First-principles data

With DFT-r2SCAN, we obtain for Cr4ZnSe8 [No. 216] an energy above hull of 22 meV/atom, a cohesive energy of 3.51 eV/atom, a states at Fermi level of 0.14 per eV per atom, an unenhanced Sommerfeld coefficient of 4.4 mJ/(mol K²) and a density of 5.45 g/cm³.

With r²SCAN+rVV10, we obtain for CeAg2SnBr8 [P2/m] an energy above hull of 74 meV/atom, a cohesive energy of 3.23 eV/atom, a states at Fermi level of 0.66 per eV per atom, an unenhanced Sommerfeld coefficient of 18.6 mJ/(mol K²), a density of 4.96 g/cm³ and a formation energy with spin-orbit coupling of -1.060 eV/atom.